Formula; Symmetry; Case; Functional; Result
ZnAs; Pbca; Ge_As center; HSE06; "transition level above valence band (0/-1) 0.00 eV; transition level below conduction band (0/-1) 0.90 eV"
GaTa3Si; Pmc21; -; r²SCAN; bulk modulus 211 GPa